DFT-PBEsol predicts that Ba2Y2Ge2O(100) surface (space group I4/mmm, no. 139) (film thickness 4.6 Å) has a surface energy of 0.83 J/m².
DFT-PBEsol gives La2PdAs(001) surface (space group Cmcm, no. 63) (film thickness 8.7 Å) a surface energy of 1.17 J/m².
DFT-r2SCAN predicts that Ca2Hg(100) surface (space group Pnma, no. 62) has a surface energy of 0.60 J/m².
DFT-r2SCAN predicts that YSiF(111) surface (space group P4/nmm, no. 129) has a surface energy of 0.71 J/m².
r²SCAN+rVV10 predicts that the (10-12) surface of Si3Te2Se (space group P-3m1) has a surface energy of 0.36 J/m².
DFT-HSE06 gives PtPd3(11-20) surface (space group P-6m2, no. 187) (film thickness 4.1 Å) (remark: doubtful: it includes the strain energy of another functional's geometry) a surface energy of 1.67 J/m².
DFT-r2SCAN gives the (100) surface of IrIn3 (space group Pnma) (ending in In over Ir) a surface energy of 0.94 J/m².
DFT-r2SCAN gives Ca2NdNbO6(10-1) surface (space group Pc, no. 7) a surface energy of 1.24 J/m².
DFT-r2SCAN predicts that Mg3MoN4(13-2) surface (space group P1, no. 1) has a surface energy of 1.16 J/m².
r²SCAN+rVV10 gives TlSn2Br5(10-1) surface (space group P2_1/c, no. 14) (remark: perhaps lowered by a distortion) a surface energy of 0.28 J/m².
DFT-r2SCAN predicts that the (112) surface of Ca3ZnO4 (space group P4/mmm) (ending in CaO over CaZnO2) has a surface energy of 0.99 J/m².
r²SCAN+rVV10 gives the (311) surface of SiSe (space group Fm-3m) (remark: perhaps lowered by a distortion) a surface energy of 0.35 J/m².
DFT-r2SCAN predicts that the (111) surface of Ca6Sn2NF (space group Fm-3m) (remark: may be polar) has a surface energy of 0.80 J/m².
r²SCAN+rVV10 gives the (31-42) surface of skutterudite Sn3Ir2Te3 (space group R-3) a surface energy of 1.18 J/m².
DFT-r2SCAN predicts that Y2Pd4Zn3(041) surface (space group Cmce, no. 64) has a surface energy of 1.31 J/m².
DFT-r2SCAN gives Ga4Al12As15Te(110) surface (space group I-43m, no. 217) a surface energy of 0.67 J/m².